Computed values

r2SCAN meta-GGA predicts that Y₃ZnGa₃ [C2/m] has an electrons per atom (filled shells, Y 4d) of 2.0, a band centre from the Fermi level (filled shells, Y 4d) of -1.78 eV, an electrons per atom (filled shells, Zn 3d) of 9.9, a band centre from the Fermi level (filled shells, Zn 3d) of -7.44 eV, an electrons per atom (filled shells, Ga 4s) of 1.2 and a band centre from the Fermi level (filled shells, Ga 4s) of -6.39 eV. r2SCAN meta-GGA predicts that ordered SrNi₂Ge₀.₅Si₀.₅ [P-3m1] has an electrons per atom (filled shells, Ni 3d) of 9.0, a band centre from the Fermi level (filled shells, Ni 3d) of -1.91 eV, an electrons per atom (filled shells, Ge 4s) of 1.5, a band centre from the Fermi level (filled shells, Ge 4s) of -9.50 eV, an electrons per atom (filled shells, Ge 4p) of 3.6 and a band centre from the Fermi level (filled shells, Ge 4p) of -3.52 eV. r2SCAN meta-GGA gives LaGe₃ [P6₃/mmc] an electrons per atom (filled shells, La 5d) of 2.2, a band centre from the Fermi level (filled shells, La 5d) of -3.25 eV, an electrons per atom (filled shells, La 4f) of 0.3, a band centre from the Fermi level (filled shells, La 4f) of -1.37 eV, an electrons per atom (filled shells, Ge 4s) of 1.5 and a band centre from the Fermi level (filled shells, Ge 4s) of -8.18 eV. r2SCAN meta-GGA predicts that MgGaAlGe [R3m] has an electrons per atom (filled shells, Ge 4s) of 1.4, a band centre from the Fermi level (filled shells, Ge 4s) of -8.17 eV, an electrons per atom (filled shells, Ge 4p) of 3.2 and a band centre from the Fermi level (filled shells, Ge 4p) of -2.88 eV. r2SCAN meta-GGA gives LaRu₂Al₂B [P4/mmm] an electrons per atom (filled shells, La 5d) of 2.2, a band centre from the Fermi level (filled shells, La 5d) of -2.54 eV, an electrons per atom (filled shells, La 4f) of 0.2, a band centre from the Fermi level (filled shells, La 4f) of -1.66 eV, an electrons per atom (filled shells, Ru 4d) of 7.4 and a band centre from the Fermi level (filled shells, Ru 4d) of -2.73 eV. r2SCAN meta-GGA predicts that BaPrSn₂S₆ [Pmc2₁] has an electrons per atom (filled shells, Ba 5p) of 6.0, a band centre from the valence band top (filled shells, Ba 5p) of -12.48 eV, an electrons per atom (filled shells, Pr 5d) of 1.8, an electrons per atom (filled shells, Sn 5s) of 1.4, a band centre from the valence band top (filled shells, Sn 5s) of -7.18 eV and an electrons per atom (filled shells, Sn 5p) of 1.9. r2SCAN meta-GGA gives BiAmV2O8 [I-4m2] an electrons per atom (filled shells, Bi 6s) of 1.8, a band centre from the valence band top (filled shells, Bi 6s) of -9.11 eV, an electrons per atom (filled shells, Bi 6p) of 1.1, a band centre from the valence band top (filled shells, Bi 6p) of -5.70 eV, an electrons per atom (filled shells, Am 6d) of 1.1 and a band centre from the valence band top (filled shells, Am 6d) of -4.61 eV. r2SCAN meta-GGA predicts that Ba6Ag2P [P21/c] has an electrons per atom (filled shells, Ba 5p) of 6.0, a band centre from the Fermi level (filled shells, Ba 5p) of -14.54 eV, an electrons per atom (filled shells, Ag 4d) of 9.9, a band centre from the Fermi level (filled shells, Ag 4d) of -4.78 eV, an electrons per atom (filled shells, P 3p) of 5.1 and a band centre from the Fermi level (filled shells, P 3p) of -2.10 eV. r2SCAN+rVV10 predicts that Y₂ZnTe [Cmcm] has an electrons per atom (filled shells, Te 5p) of 4.5 and a band centre from the Fermi level (filled shells, Te 5p) of -4.02 eV. r2SCAN meta-GGA predicts that PaF₄ [P-42₁c] has an electrons per atom (filled shells, Pa 6d) of 1.1, a band centre from the valence band top (filled shells, Pa 6d) of -7.80 eV, an electrons per atom (filled shells, Pa 5f) of 1.6, a band centre from the valence band top (filled shells, Pa 5f) of -2.62 eV, an electrons per atom (filled shells, F 2p) of 5.4 and a band centre from the valence band top (filled shells, F 2p) of -6.64 eV. r2SCAN meta-GGA predicts that Sc₆GeSb₂Te₃ [C2/m] has an electrons per atom (filled shells, Sb 5s) of 1.6, a band centre from the Fermi level (filled shells, Sb 5s) of -10.00 eV, an electrons per atom (filled shells, Sb 5p) of 4.0, a band centre from the Fermi level (filled shells, Sb 5p) of -3.05 eV, an electrons per atom (filled shells, Te 5s) of 1.7 and a band centre from the Fermi level (filled shells, Te 5s) of -12.46 eV. r2SCAN meta-GGA gives TiV₃Al₂C₂ [P3m1] an electrons per atom (filled shells, C 2p) of 3.3 and a band centre from the Fermi level (filled shells, C 2p) of -4.35 eV. r2SCAN meta-GGA gives Ba4PtAg2 [C2/m] an electrons per atom (filled shells, Ba 5p) of 6.0, a band centre from the Fermi level (filled shells, Ba 5p) of -14.35 eV, an electrons per atom (filled shells, Pt 5d) of 9.5, a band centre from the Fermi level (filled shells, Pt 5d) of -2.97 eV, an electrons per atom (filled shells, Ag 4d) of 9.9 and a band centre from the Fermi level (filled shells, Ag 4d) of -4.89 eV. r2SCAN meta-GGA gives Cu₂AuIn₄ [R-3m] an electrons per atom (filled shells, Cu 3d) of 9.7, a band centre from the Fermi level (filled shells, Cu 3d) of -3.38 eV, an electrons per atom (filled shells, Au 5d) of 9.6, a band centre from the Fermi level (filled shells, Au 5d) of -4.94 eV, an electrons per atom (filled shells, In 5s) of 1.3 and a band centre from the Fermi level (filled shells, In 5s) of -5.35 eV. r2SCAN meta-GGA gives La₂MgPd₃As₄ [P-4m2] an electrons per atom (filled shells, La 5d) of 2.1, a band centre from the Fermi level (filled shells, La 5d) of -3.06 eV, an electrons per atom (filled shells, La 4f) of 0.2, a band centre from the Fermi level (filled shells, La 4f) of -1.86 eV, an electrons per atom (filled shells, Pd 4d) of 9.2 and a band centre from the Fermi level (filled shells, Pd 4d) of -3.63 eV. r2SCAN meta-GGA predicts that LaFe2Ge2 [I4/mmm] has an electrons per atom (filled shells, Ge 4s) of 1.4, a band centre from the Fermi level (filled shells, Ge 4s) of -8.92 eV, an electrons per atom (filled shells, Ge 4p) of 3.2 and a band centre from the Fermi level (filled shells, Ge 4p) of -2.93 eV. r2SCAN meta-GGA gives Sc₃InO [Cmcm] an electrons per atom (filled shells, O 2p) of 4.9 and a band centre from the Fermi level (filled shells, O 2p) of -6.35 eV. r2SCAN meta-GGA gives Sc₂ZrB₆ [P6/mmm] an electrons per atom (filled shells, Sc 3d) of 1.8, a band centre from the Fermi level (filled shells, Sc 3d) of -2.58 eV, an electrons per atom (filled shells, Zr 4d) of 2.9, a band centre from the Fermi level (filled shells, Zr 4d) of -2.97 eV, an electrons per atom (filled shells, B 2p) of 2.5 and a band centre from the Fermi level (filled shells, B 2p) of -3.75 eV. r2SCAN meta-GGA predicts that Sc7Au2Te2 [Imm2] has an electrons per atom (filled shells, Te 5p) of 4.6 and a band centre from the Fermi level (filled shells, Te 5p) of -4.44 eV. r2SCAN+U+rVV10 gives MnPuCl6 [C2/m] an electrons per atom (filled shells, Mn 3d) of 5.2, a band centre from the valence band top (filled shells, Mn 3d) of -2.88 eV, an electrons per atom (filled shells, Pu 6d) of 2.2, an electrons per atom (filled shells, Pu 5f) of 4.9, a band centre from the valence band top (filled shells, Pu 5f) of -1.36 eV and an electrons per atom (filled shells, Cl 3p) of 5.4. r2SCAN+rVV10 gives In₂GaBi [P4/mmm] an electrons per atom (filled shells, In 5s) of 1.3, a band centre from the Fermi level (filled shells, In 5s) of -4.47 eV, an electrons per atom (filled shells, In 5p) of 1.6, an electrons per atom (filled shells, Ga 4s) of 1.4, a band centre from the Fermi level (filled shells, Ga 4s) of -5.23 eV and an electrons per atom (filled shells, Ga 4p) of 1.8. r2SCAN meta-GGA gives Sc₃RuIn₃Si₂ [P-62m] an electrons per atom (filled shells, Sc 3d) of 1.8, a band centre from the Fermi level (filled shells, Sc 3d) of -1.97 eV, an electrons per atom (filled shells, Ru 4d) of 7.6, a band centre from the Fermi level (filled shells, Ru 4d) of -1.77 eV, an electrons per atom (filled shells, In 5s) of 1.0 and a band centre from the Fermi level (filled shells, In 5s) of -6.50 eV. r2SCAN+rVV10 predicts that Cs3AuHF [P21/m] has an electrons per atom (filled shells, F 2p) of 5.8 and a band centre from the valence band top (filled shells, F 2p) of -2.86 eV. r2SCAN meta-GGA predicts that TaNbGaC [P-3m1] has an electrons per atom (filled shells, Ga 4p) of 2.2, a band centre from the Fermi level (filled shells, Ga 4p) of -3.28 eV, an electrons per atom (filled shells, C 2p) of 3.2 and a band centre from the Fermi level (filled shells, C 2p) of -5.08 eV. r2SCAN meta-GGA gives ScPd6Ag [P4/mmm] an electrons per atom (filled shells, Sc 3d) of 1.6, a band centre from the Fermi level (filled shells, Sc 3d) of -2.66 eV, an electrons per atom (filled shells, Pd 4d) of 9.4, a band centre from the Fermi level (filled shells, Pd 4d) of -2.49 eV, an electrons per atom (filled shells, Ag 4d) of 9.8 and a band centre from the Fermi level (filled shells, Ag 4d) of -4.31 eV. r2SCAN meta-GGA predicts that BiRu₂O₇ [I2₁2₁2₁] has an electrons per atom (filled shells, Bi 6s) of 1.5, a band centre from the Fermi level (filled shells, Bi 6s) of -8.89 eV, an electrons per atom (filled shells, Bi 6p) of 1.2, a band centre from the Fermi level (filled shells, Bi 6p) of -4.35 eV, an electrons per atom (filled shells, Ru 4d) of 5.6 and a band centre from the Fermi level (filled shells, Ru 4d) of -4.44 eV. r2SCAN meta-GGA predicts that Au₂NbVS₄ [P-6m2] has an electrons per atom (filled shells, S 3p) of 4.5 and a band centre from the Fermi level (filled shells, S 3p) of -4.58 eV. r2SCAN meta-GGA gives AcAlWO6 [P-31c] an electrons per atom (filled shells, Al 3p) of 0.6, a band centre from the valence band top (filled shells, Al 3p) of -3.66 eV, an electrons per atom (filled shells, Ac 6d) of 0.9, a band centre from the valence band top (filled shells, Ac 6d) of -2.74 eV, an electrons per atom (filled shells, Ac 5f) of 0.4 and a band centre from the valence band top (filled shells, Ac 5f) of -2.06 eV. r2SCAN meta-GGA gives Ir₂MnGa [Fm-3m] an electrons per atom (filled shells, Ir 5d) of 8.1, a band centre from the Fermi level (filled shells, Ir 5d) of -3.29 eV, an electrons per atom (filled shells, Mn 3d) of 5.5, a band centre from the Fermi level (filled shells, Mn 3d) of -3.08 eV, an electrons per atom (filled shells, Ga 4s) of 1.2 and a band centre from the Fermi level (filled shells, Ga 4s) of -8.07 eV. r2SCAN meta-GGA predicts that TiAsSe [Immm] has an electrons per atom (filled shells, Ti 3d) of 2.8, a band centre from the Fermi level (filled shells, Ti 3d) of -2.18 eV, an electrons per atom (filled shells, As 4s) of 1.7, a band centre from the Fermi level (filled shells, As 4s) of -10.99 eV, an electrons per atom (filled shells, As 4p) of 3.5 and a band centre from the Fermi level (filled shells, As 4p) of -3.31 eV. r2SCAN meta-GGA predicts that Mn10Ge3Si3 [P-62m] has an electrons per atom (filled shells, Mn 3d) of 5.8, a band centre from the Fermi level (filled shells, Mn 3d) of -2.52 eV, an electrons per atom (filled shells, Ge 4s) of 1.4, a band centre from the Fermi level (filled shells, Ge 4s) of -9.88 eV, an electrons per atom (filled shells, Ge 4p) of 3.2 and a band centre from the Fermi level (filled shells, Ge 4p) of -4.27 eV. r2SCAN+rVV10 predicts that K₂BaGeSe₄ [I-42m] has an electrons per atom (filled shells, K 3p) of 6.0, a band centre from the valence band top (filled shells, K 3p) of -13.20 eV, an electrons per atom (filled shells, Ba 5p) of 6.0, a band centre from the valence band top (filled shells, Ba 5p) of -12.51 eV, an electrons per atom (filled shells, Ge 4s) of 1.3 and a band centre from the valence band top (filled shells, Ge 4s) of -8.76 eV.